crystal; space group; theory; result
CuCa₂; #12; r²SCAN; "Ca-3d N(EF) per eV per Ca atom 0.58; Cu-3d N(EF) per eV per Cu atom 0.049"
Al₁₂GaMg₁₆; #160; r²SCAN; "Ga-4s N(EF) per eV per Ga atom 0.13; Ga-4p N(EF) per eV per Ga atom 0.41; Al-3p N(EF) per eV per Al atom 0.32"
InAg₂La₃; #123; r²SCAN; "La-5d N(EF) per eV per La atom 1.29; La-4f N(EF) per eV per La atom 0.11; Ag-4d N(EF) per eV per Ag atom 0.081; In-5s N(EF) per eV per In atom 0.044; In-5p N(EF) per eV per In atom 0.33"
CrMn₃Te₄; #164; r²SCAN; "Mn-3d N(EF) per eV per Mn atom 0.24; Cr-3d N(EF) per eV per Cr atom 1.85; Te-5s N(EF) per eV per Te atom 0.035; Te-5p N(EF) per eV per Te atom 0.27"
LaAu4Al4; P42/nmc; r²SCAN; "La-5d N(EF) per eV per La atom 0.86; La-4f N(EF) per eV per La atom 0.11; Au-5d N(EF) per eV per Au atom 0.083; Al-3p N(EF) per eV per Al atom 0.36"
Al₃Pt₄Ca₂Si; #115; r²SCAN; "Ca-3d N(EF) per eV per Ca atom 0.47; Pt-5d N(EF) per eV per Pt atom 0.22; Al-3p N(EF) per eV per Al atom 0.46; Si-3p N(EF) per eV per Si atom 0.54"
SnPt₁₂Hf₃; #123; r²SCAN; "Hf-5d N(EF) per eV per Hf atom 0.041; Pt-5d N(EF) per eV per Pt atom 0.12; Sn-5s N(EF) per eV per Sn atom 0.011; Sn-5p N(EF) per eV per Sn atom 0.22"
Sc2Hf3NbN6; C2/m; r²SCAN; "Sc-3d N(EF) per eV per Sc atom 0.19; Hf-5d N(EF) per eV per Hf atom 0.18; Nb-4d N(EF) per eV per Nb atom 1.35; N-2p N(EF) per eV per N atom 0.088"
GaCaAs; #62; r²SCAN; "Ca-3d N(EF) per eV per Ca atom 0.046; Ga-4s N(EF) per eV per Ga atom 0.024; Ga-4p N(EF) per eV per Ga atom 0.086; As-4s N(EF) per eV per As atom 0.013; As-4p N(EF) per eV per As atom 0.042"
In₄AgCu; #140; r²SCAN; "Cu-3d N(EF) per eV per Cu atom 0.077; Ag-4d N(EF) per eV per Ag atom 0.050; In-5s N(EF) per eV per In atom 0.093; In-5p N(EF) per eV per In atom 0.32"
AuNi₃Sc₄; #166; r²SCAN; "Sc-3d N(EF) per eV per Sc atom 0.56; Ni-3d N(EF) per eV per Ni atom 0.45; Au-5d N(EF) per eV per Au atom 0.080"
AgPt₂B; #63; r²SCAN; "Pt-5d N(EF) per eV per Pt atom 0.17; Ag-4d N(EF) per eV per Ag atom 0.050; B-2p N(EF) per eV per B atom 0.18"
YAu6Sn; C2/m; r²SCAN; "Y-4d N(EF) per eV per Y atom 0.43; Au-5d N(EF) per eV per Au atom 0.054; Sn-5s N(EF) per eV per Sn atom 0.071; Sn-5p N(EF) per eV per Sn atom 0.33"
Al₄Au₂Sr; #62; r²SCAN; "Sr-4d N(EF) per eV per Sr atom 0.37; Au-5d N(EF) per eV per Au atom 0.057; Al-3p N(EF) per eV per Al atom 0.28"
SnIr₂Y₂; #15; r²SCAN; "Y-4d N(EF) per eV per Y atom 0.75; Ir-5d N(EF) per eV per Ir atom 0.51; Sn-5s N(EF) per eV per Sn atom 0.038; Sn-5p N(EF) per eV per Sn atom 0.40"
NiScSi₂; #71; r²SCAN; "Sc-3d N(EF) per eV per Sc atom 0.61; Ni-3d N(EF) per eV per Ni atom 0.26; Si-3p N(EF) per eV per Si atom 0.19"
GaNiGe; #216; r²SCAN; "Ni-3d N(EF) per eV per Ni atom 0.29; Ga-4s N(EF) per eV per Ga atom 0.056; Ga-4p N(EF) per eV per Ga atom 0.20; Ge-4s N(EF) per eV per Ge atom 0.070; Ge-4p N(EF) per eV per Ge atom 0.32"
Ni₄HfP₂; #136; r²SCAN; "Hf-5d N(EF) per eV per Hf atom 0.93; Ni-3d N(EF) per eV per Ni atom 0.89; P-3p N(EF) per eV per P atom 0.32"
InPtLa₃; #12; r²SCAN; "La-5d N(EF) per eV per La atom 0.89; La-4f N(EF) per eV per La atom 0.10; Pt-5d N(EF) per eV per Pt atom 0.10; In-5s N(EF) per eV per In atom 0.051; In-5p N(EF) per eV per In atom 0.45"
InAg₅Mg₃; #193; r²SCAN; "Ag-4d N(EF) per eV per Ag atom 0.026; In-5s N(EF) per eV per In atom 0.087; In-5p N(EF) per eV per In atom 0.43"
Ga₂IrEu; #63; r²SCAN; "Eu-5d N(EF) per eV per Eu atom 0.44; Eu-4f N(EF) per eV per Eu atom 1.03; Ir-5d N(EF) per eV per Ir atom 0.48; Ga-4s N(EF) per eV per Ga atom 0.047; Ga-4p N(EF) per eV per Ga atom 0.43"
ZnPtMg₂; #63; r²SCAN; "Pt-5d N(EF) per eV per Pt atom 0.20; Zn-3d N(EF) per eV per Zn atom 0.008"
Pt₂BaO₆; #162; r²SCAN; "Ba-5d N(EF) per eV per Ba atom 0.010; Pt-5d N(EF) per eV per Pt atom 0.12; O-2p N(EF) per eV per O atom 0.070"
InRh₅Y₆; #71; r²SCAN; "Y-4d N(EF) per eV per Y atom 0.40; Rh-4d N(EF) per eV per Rh atom 0.47; In-5s N(EF) per eV per In atom 0.062; In-5p N(EF) per eV per In atom 0.48"